DFT results

Within DFT-PBEsol, TaWC2 (No. 123) is found to have a unit cell volume of 42.43 Å³, a number of formula units Z of 1 and a volume per atom of 10.61 Å³.